Task: estimate the r²SCAN result for Cr$_{2}$Mn$_{3}$H$_{5}$ (C2/m).
Answer: unit cell volume 142.6 Å³ and number of formula units Z 2

Q: What does MACE-MPA-0 (machine-learned potential) give for CdZnO$_{2}$ (R$\bar{3}$m)?
A: The unit cell volume (hexagonal axes) is 141.8 Å³, the number of formula units Z is 3 and the volume per atom is 11.82 Å³.

Task: estimate the r²SCAN result for TaWSi$_{4}$ (P4/mmm).
Answer: unit cell volume 83.55 Å³ and number of atoms in the cell 6

Q: What does MS-PBEl give for MgSnSe$_{3}$ (R$\bar{3}$)?
A: The unit cell volume (hexagonal axes, 30 atoms) is 752.1 Å³.

Task: estimate the HSE06 result for 2H delafossite AuAlO$_{2}$.
Answer: unit cell volume 88.88 Å³ and number of atoms in the cell 8

Q: What does PBEsol give for Ga$_{2}$AlP$_{3}$ (Cm)?
A: The unit cell volume is 485.1 Å³, the number of atoms in the cell is 24 and the volume per atom is 20.21 Å³.

Task: estimate the optB88-vdW result for HfSnSe$_{2}$Te$_{2}$ (P3m1).
Answer: unit cell volume 180.5 Å³ and number of formula units Z 1

Q: What does r²SCAN give for Zn$_{4}$MoN$_{4}$ (P$\bar{4}$3m)?
A: The unit cell volume (Z = 1) is 108.6 Å³ and the volume per atom is 12.07 Å³.

Task: estimate the r2SCAN+U result for CdFeF6 (P-1).
Answer: unit cell volume 107.8 Å³ and number of atoms in the cell 8

Q: What does HSE06 give for ZnGeSbP (I2$_{1}$2$_{1}$2$_{1}$)?
A: The unit cell volume (Z = 4) is 385.3 Å³.

Task: estimate the MACE-MPA-0 (machine-learned potential) result for PrIrPt (Imma).
Answer: unit cell volume 235.8 Å³ and number of formula units Z 4

Task: estimate the r²SCAN result for Hf$_{4}$CN$_{3}$ (C2/m).
Answer: unit cell volume 187.6 Å³, number of formula units Z 2 and volume per atom 11.73 Å³

Q: What does rev-vdW-DF2 give for AlSCl (P2$_{1}$/m)?
A: The unit cell volume is 144.3 Å³ and the number of formula units Z is 2.

Q: What does PBEsol give for TiW$_{2}$N$_{3}$ (R32)?
A: The unit cell volume (hexagonal axes, 36 atoms) is 351.4 Å³ and the volume per atom is 9.761 Å³.

Task: estimate the r2SCAN+rVV10 result for GeH4 (P212121).
Answer: unit cell volume 256.8 Å³ and number of formula units Z 4

Task: estimate the r²SCAN result for Sc$_{2}$ZrNiAg$_{2}$Al$_{3}$ (Amm2).
Answer: unit cell volume 319.9 Å³ and number of formula units Z 2

Task: estimate the r2SCAN+rVV10 result for KCdGeAs2 (P-1).
Answer: unit cell volume 518.6 Å³, number of formula units Z 4 and volume per atom 25.93 Å³

Task: estimate the vdW-DF-C09 result for LiSr$_{2}$AgO$_{4}$ (P4/mmm).
Answer: unit cell volume (8 atoms) 110.3 Å³

Q: What does MACE-MPA-0 (machine-learned potential) give for Na$_{2}$TaNbO$_{6}$ (R3)?
A: The unit cell volume (hexagonal axes) is 372.2 Å³ and the number of atoms in the cell is 30.

Task: estimate the PBE+D3(BJ) result for Zr2Sn2SSe7 (Cm).
Answer: unit cell volume 594.1 Å³ and number of formula units Z 2

Q: What does PBE0 give for orthorhombic SrZrO$_{3}$ (Pnma)?
A: The unit cell volume is 276.0 Å³ and the number of atoms in the cell is 20.

Q: What does r2SCAN-L give for NbIrCoAl (F$\bar{4}$3m)?
A: The unit cell volume (Z = 4) is 231.5 Å³.

Q: What does r²SCAN give for HfMgTi$_{2}$Sb$_{2}$ (I4mm)?
A: The unit cell volume (12 atoms) is 252.5 Å³ and the volume per atom is 21.04 Å³.

Task: estimate the PBEsol result for Ca$_{4}$SeS$_{3}$ (Pm$\bar{3}$m).
Answer: unit cell volume (8 atoms) 185.3 Å³

Q: What does HSE06 give for CuCd$_{2}$GaTe$_{4}$ (I$\bar{4}$2m)?
A: The unit cell volume is 502.1 Å³, the number of formula units Z is 2 and the volume per atom is 31.38 Å³.

Task: estimate the AM05 result for Cs2SnCl3Br (I4mm).
Answer: unit cell volume (Z = 2) 552.8 Å³

Q: What does r2SCAN+U give for Bi$_{4}$W$_{2}$TeO$_{15}$ (P1)?
A: The unit cell volume (44 atoms) is 586.1 Å³.

Q: What does SevenNet-0 (machine-learned potential) give for Nb$_{2}$CGa MAX phase?
A: The unit cell volume is 118.3 Å³ and the number of formula units Z is 2.

Task: estimate the r²SCAN result for antiperovskite Na$_{3}$OBr.
Answer: unit cell volume (5 atoms) 93.30 Å³ and volume per atom 18.66 Å³

Q: What does SG4 give for RbAg3Se2 (P-3m1)?
A: The unit cell volume is 182.1 Å³, the number of formula units Z is 1 and the volume per atom is 30.35 Å³.

Task: estimate the PET-OMAD-S (machine-learned potential) result for S (Pmma) (remark: doubtful: it relaxed to a cell whose proportions differ from the given one's by over 8%).
Answer: unit cell volume (4 atoms) 79.78 Å³

Q: What does PBEsol give for FeCo$_{4}$Pd$_{4}$Pt (Pmm2)?
A: The unit cell volume is 128.3 Å³ and the number of atoms in the cell is 10.